Calculations on FeCoNi₂B₄ (No. 6) with SevenNet-l3i5 (machine-learned potential) yield a volume of the conventional unit cell (Z = 1) of 64.24 Å³. With r2SCAN+rVV10, we obtain for Rb2LuInBr6 (P21) a volume of the conventional unit cell of 711.8 Å³ and a number of atoms in the cell of 20. Calculations on LiRh (No. 187) with GGA-PBEsol yield a volume of the conventional unit cell of 25.84 Å³, a number of formula units Z of 1 and a volume per atom of 12.92 Å³. Calculations on C₁₁H₁₂Cl₃NO₃ (No. 2) with r2SCAN+rVV10 yield a volume of the conventional unit cell (Z = 2) of 660.6 Å³. Calculations on Pt₄NiAu (No. 123) with EAM (force field) yield a volume of the conventional unit cell (6 atoms) of 87.83 Å³ and a volume per atom of 14.64 Å³. Calculations on MgScRhSn (F-43m) with HISS yield a volume of the conventional unit cell of 294.2 Å³ and a number of atoms in the cell of 16. With LAK, we obtain for beta-Ti₃Au (No. 223) a volume of the conventional unit cell of 136.1 Å³, a number of atoms in the cell of 8 and a volume per atom of 17.01 Å³. Calculations on W₃MoSe₂S₆ (No. 194) with r2SCAN+rVV10 yield a volume of the conventional unit cell of 450.7 Å³ and a number of formula units Z of 2.